With first-order quasi-harmonic phonons in HSE06 (with r2SCAN's k-mesh correction), we obtain for ZnAl2GeN4 (space group Pmn21) a coefficient of linear thermal expansion αL at room temperature, averaged over directions (HSE06 hybrid functional) of 3.6 ×10⁻⁶ K⁻¹, a mean linear thermal expansion coefficient from 300 to 1000 K calculated with HSE06 of 5.3 ×10⁻⁶ K⁻¹, a thermodynamic Grüneisen parameter at room temperature calculated with the HSE06 hybrid functional of 0.86, an isochoric temperature derivative of pressure at room temperature from the HSE06 hybrid functional of 2.12 MPa/K, a HSE06 bulk modulus (Reuss average) at room temperature of 194.3 GPa and an isobaric molar heat capacity at room temperature using the HSE06 hybrid functional of 130.4 J/(mol K).
Calculations on Sr2PdGaN (space group #11) with r2SCAN meta-GGA yield an energy above hull (E_hull) of 48 meV atom⁻¹, an E_coh per atom of 3.77 eV atom⁻¹, a total DOS at the Fermi energy of 0.30 per eV per atom, a band value of the electronic specific heat coefficient of 3.50 mJ/(mol K²) and a density ρ of 5.28 g/cm3.
With r2SCAN, harmonic, at constant volume, we obtain for Li13Cr3Mn2Si10HF10 (space group #123) a constant-volume heat capacity at 298 K (r2SCAN, harmonic approximation) of 784 J/(mol K).
With r2SCAN meta-GGA, we obtain for TiFeAs (space group #189) an energy above hull (E_hull) of 28 meV atom⁻¹, an E_coh per atom of 4.75 eV atom⁻¹, a total DOS at the Fermi energy of 0.48 per eV per atom, a band value of the electronic specific heat coefficient of 3.39 mJ/(mol K²) and a density ρ of 7.11 g/cm3.
With r2SCAN meta-GGA, we obtain for Rh4PdPt4 (space group #139) an energy above hull (E_hull) of 25 meV atom⁻¹, an E_coh per atom of 5.40 eV atom⁻¹, a total DOS at the Fermi energy of 1.33 per eV per atom, a band value of the electronic specific heat coefficient of 28.26 mJ/(mol K²), a density ρ of 16.29 g/cm3 and a formation enthalpy with spin-orbit coupling of -0.006 eV atom⁻¹.
With r2SCAN meta-GGA, we obtain for HfAgGe (space group #139) an energy above hull (E_hull) of 64 meV atom⁻¹, an E_coh per atom of 4.77 eV atom⁻¹, a total DOS at the Fermi energy of 0.23 per eV per atom, a band value of the electronic specific heat coefficient of 1.65 mJ/(mol K²), a density ρ of 11 g/cm3 and a formation enthalpy with spin-orbit coupling of -0.397 eV atom⁻¹.
With r2SCAN meta-GGA, we obtain for VCrC (space group P21/c) an energy above hull (E_hull) of 121 meV atom⁻¹, an E_coh per atom of 5.54 eV atom⁻¹, a total DOS at the Fermi energy of 0.42 per eV per atom, a band value of the electronic specific heat coefficient of 3.00 mJ/(mol K²) and a density ρ of 6.09 g/cm3.
With r2SCAN meta-GGA, we obtain for Ag3MnS4 (space group #121) a CV at 50 K of 77.6 J/(mol K), a CV at 100 K of 128.0 J/(mol K), a CV at 200 K of 171.2 J/(mol K), a CV at 298 K of 185.6 J/(mol K), a CV at 600 K of 196.0 J/(mol K) and a CV at 1000 K of 198.4 J/(mol K).
Calculations on SrLaPt (space group Pmmn) with r2SCAN+rVV10 yield an energy above hull (E_hull) of 36 meV atom⁻¹, an E_coh per atom of 4.89 eV atom⁻¹, a total DOS at the Fermi energy of 0.75 per eV per atom, a band value of the electronic specific heat coefficient of 5.31 mJ/(mol K²), a density ρ of 6.38 g/cm3 and a formation enthalpy with spin-orbit coupling of -0.757 eV atom⁻¹.
Calculations on La2NiCu3Sb4 (space group #115) with r2SCAN meta-GGA yield an energy above hull (E_hull) of 86 meV atom⁻¹, an E_coh per atom of 4.05 eV atom⁻¹, a total DOS at the Fermi energy of 0.24 per eV per atom, a band value of the electronic specific heat coefficient of 5.7 mJ/(mol K²), a density ρ of 7.84 g/cm3 and a formation enthalpy with spin-orbit coupling of -0.607 eV atom⁻¹.
Calculations on ordered Hf0.25Zr0.75O2 (space group #1) with r2SCAN meta-GGA yield a CV at 50 K of 6.0 J/(mol K), a CV at 100 K of 20.1 J/(mol K), a CV at 200 K of 43.8 J/(mol K), a CV at 298 K of 56.4 J/(mol K), a CV at 600 K of 69.3 J/(mol K) and a CV at 1000 K of 72.6 J/(mol K).
Calculations on Ni2Zn2Ge (space group #164) with r2SCAN meta-GGA yield an energy above hull (E_hull) of 17 meV atom⁻¹, an E_coh per atom of 3.45 eV atom⁻¹, a total DOS at the Fermi energy of 0.41 per eV per atom, a band value of the electronic specific heat coefficient of 4.85 mJ/(mol K²) and a density ρ of 7.92 g/cm3.
With PBEsol+DMFT, we obtain for BaNi2P2 (space group I4/mmm) (at 4.5 GPa) a Sommerfeld coefficient γ of 8.670 mJ/(mol K²).
With r2SCAN meta-GGA, we obtain for MoTeO6 (space group #148) a CV at 50 K of 14.4 J/(mol K), a CV at 100 K of 51.2 J/(mol K), a CV at 200 K of 112.0 J/(mol K), a CV at 298 K of 144.8 J/(mol K), a CV at 600 K of 181.6 J/(mol K) and a CV at 1000 K of 192.8 J/(mol K).
With r2SCAN meta-GGA, we obtain for TiZnGaAl (space group Pmmm) an energy above hull (E_hull) of 0.0 meV atom⁻¹, an E_coh per atom of 3.57 eV atom⁻¹, a total DOS at the Fermi energy of 0.28 per eV per atom, a band value of the electronic specific heat coefficient of 2.64 mJ/(mol K²) and a density ρ of 5.85 g/cm3.
Calculations on La2Sc3Pt4 (space group #14) with r2SCAN meta-GGA yield an energy above hull (E_hull) of 0.0 meV atom⁻¹, an E_coh per atom of 5.96 eV atom⁻¹, a total DOS at the Fermi energy of 0.78 per eV per atom, a band value of the electronic specific heat coefficient of 16.56 mJ/(mol K²), a density ρ of 10.02 g/cm3 and a formation enthalpy with spin-orbit coupling of -1.202 eV atom⁻¹.
Calculations on CrFeP (space group Pnma) with r2SCAN meta-GGA yield a phonon entropy at 50 K of 1.2 J/(mol K), a phonon entropy at 100 K of 10.2 J/(mol K), a phonon entropy at 200 K of 36.9 J/(mol K), a phonon entropy at 298 K of 60.0 J/(mol K), a phonon entropy at 600 K of 107.4 J/(mol K) and a phonon entropy at 1000 K of 144.6 J/(mol K).
Calculations on Ca2LaAg2Sn2 (space group R-3m) with r2SCAN meta-GGA yield an energy above hull (E_hull) of 82 meV atom⁻¹, an E_coh per atom of 3.48 eV atom⁻¹, a total DOS at the Fermi energy of 0.37 per eV per atom, a band value of the electronic specific heat coefficient of 6.09 mJ/(mol K²), a density ρ of 5.81 g/cm3 and a formation enthalpy with spin-orbit coupling of -0.570 eV atom⁻¹.
With r2SCAN meta-GGA, we obtain for CuRh2O4 (space group #141) a phonon entropy at 50 K of 8.4 J/(mol K), a phonon entropy at 100 K of 32.2 J/(mol K), a phonon entropy at 200 K of 84.0 J/(mol K), a phonon entropy at 298 K of 130.9 J/(mol K), a phonon entropy at 600 K of 235.9 J/(mol K) and a phonon entropy at 1000 K of 321.3 J/(mol K).
With r2SCAN meta-GGA, we obtain for CsTcO4 (cesium pertechnetate) (space group #62) a CV at 50 K of 55.2 J/(mol K), a CV at 100 K of 76.2 J/(mol K), a CV at 200 K of 100.8 J/(mol K), a CV at 298 K of 115.2 J/(mol K), a CV at 600 K of 136.2 J/(mol K) and a CV at 1000 K of 144.0 J/(mol K).
Calculations on Ca2Cr2O5 (space group #46) with r2SCAN+U yield a phonon entropy at 50 K of 7.2 J/(mol K), a phonon entropy at 100 K of 37.8 J/(mol K), a phonon entropy at 200 K of 110.7 J/(mol K), a phonon entropy at 298 K of 173.7 J/(mol K), a phonon entropy at 600 K of 310.5 J/(mol K) and a phonon entropy at 1000 K of 420.3 J/(mol K).
Calculations on RhAl2 (space group #227) with r2SCAN meta-GGA yield an energy above hull (E_hull) of 33 meV atom⁻¹, an E_coh per atom of 5.05 eV atom⁻¹, a total DOS at the Fermi energy of 0.37 per eV per atom, a band value of the electronic specific heat coefficient of 2.64 mJ/(mol K²) and a density ρ of 5.84 g/cm3.
Calculations on AlSbSe4 (space group #12) with r2SCAN+rVV10 yield an energy above hull (E_hull) of 67 meV atom⁻¹, an E_coh per atom of 3.36 eV atom⁻¹, a total DOS at the Fermi energy of 0.30 per eV per atom, a band value of the electronic specific heat coefficient of 4.20 mJ/(mol K²), a density ρ of 5.25 g/cm3 and a formation enthalpy with spin-orbit coupling of -0.467 eV atom⁻¹.
With r2SCAN+rVV10, we obtain for In3SeF7 (space group P3m1) a phonon entropy at 50 K of 52 J/(mol K), a phonon entropy at 100 K of 119 J/(mol K), a phonon entropy at 200 K of 239 J/(mol K), a phonon entropy at 298 K of 329 J/(mol K), a phonon entropy at 600 K of 507 J/(mol K) and a phonon entropy at 1000 K of 644 J/(mol K).
Calculations on ordered Hg0.5Cd0.5Se (space group #156) with r2SCAN+rVV10 yield a phonon entropy at 50 K of 23.6 J/(mol K), a phonon entropy at 100 K of 45.8 J/(mol K), a phonon entropy at 200 K of 75.8 J/(mol K), a phonon entropy at 298 K of 94.8 J/(mol K), a phonon entropy at 600 K of 129.0 J/(mol K) and a phonon entropy at 1000 K of 154.4 J/(mol K).
Calculations on HgBeSe2 (space group #122) with r2SCAN meta-GGA yield a CV at 50 K of 34.8 J/(mol K), a CV at 100 K of 58.8 J/(mol K), a CV at 200 K of 80.4 J/(mol K), a CV at 298 K of 89.2 J/(mol K), a CV at 600 K of 96.8 J/(mol K) and a CV at 1000 K of 98.8 J/(mol K).
Calculations on Ba3Zr2S6 (space group R-3c) with r2SCAN+rVV10 yield an energy above hull (E_hull) of 0.0 meV atom⁻¹, an E_coh per atom of 5.60 eV atom⁻¹, a total DOS at the Fermi energy of 0.23 per eV per atom, a band value of the electronic specific heat coefficient of 6.1 mJ/(mol K²) and a density ρ of 4.67 g/cm3.
With PBEsol+DMFT, we obtain for C14 TaCo2 (+1.5% [11-20] uniaxial strain) a Sommerfeld coefficient γ of 13.023 mJ/(mol K²).
With r2SCAN meta-GGA, we obtain for Y3PtIn3Ge2 (space group #189) an energy above hull (E_hull) of 12 meV atom⁻¹, an E_coh per atom of 4.52 eV atom⁻¹, a total DOS at the Fermi energy of 0.45 per eV per atom, a band value of the electronic specific heat coefficient of 9.45 mJ/(mol K²), a density ρ of 7.90 g/cm3 and a formation enthalpy with spin-orbit coupling of -0.850 eV atom⁻¹.
With r2SCAN meta-GGA, we obtain for Er3Ag3Ga8 (space group Immm) a CV at 50 K of 147 J/(mol K), a CV at 100 K of 262 J/(mol K), a CV at 200 K of 322 J/(mol K), a CV at 298 K of 336 J/(mol K), a CV at 600 K of 346 J/(mol K) and a CV at 1000 K of 349 J/(mol K).
Calculations on Sc4Mo2Ga3C3 (space group C2/c) with r2SCAN meta-GGA yield an energy above hull (E_hull) of 0.0 meV atom⁻¹, an E_coh per atom of 5.54 eV atom⁻¹, a total DOS at the Fermi energy of 0.38 per eV per atom, a band value of the electronic specific heat coefficient of 10.7 mJ/(mol K²) and a density ρ of 5.61 g/cm3.
With r2SCAN+rVV10, we obtain for Rb3NpSn2Te6 (space group C2/m) an energy above hull (E_hull) of 51 meV atom⁻¹, an E_coh per atom of 3.34 eV atom⁻¹, a total DOS at the Fermi energy of 0.34 per eV per atom, a band value of the electronic specific heat coefficient of 9.7 mJ/(mol K²), a density ρ of 5.51 g/cm3 and a formation enthalpy with spin-orbit coupling of -0.891 eV atom⁻¹.